First-principles data

[r2SCAN] Be4TeO7 (F-43m), temperature: 150: r2SCAN BTE lattice thermal conductivity along c at 150 K = 229.32 W/m·K